Calculated properties

Within r²SCAN, LuCs₂F₅ (Imm2, orthorhombic) is found to have a decomposition energy ΔE_d (compound minus competing phases) of 50 meV per atom.
Al₂Ga₄O₉ (C2/m, monoclinic) was studied in r²SCAN, where its decomposition energy ΔE_d (compound minus competing phases) equals 5 meV per atom.